Simulation summary

A Ta_W-O_Se pair in 2H-tungsten diselenide was studied in HSE06 (remark: shallow levels aren't counted), where its highest stable charge state equals 0 e and its min. stable charge state equals -1 e. Within HSE06, a V_Sn-F_O pair in rutile tin dioxide (remark: F_O–v_Sn(+2) can rearrange into a lower defect; the host may rearrange around F_O–v_Sn(+2); a lower state of F_O–v_Sn(+2) may be missing; F_O–v_Sn can rearrange into a lower defect; shallow levels aren't counted) is found to have a highest stable charge state of 2 e.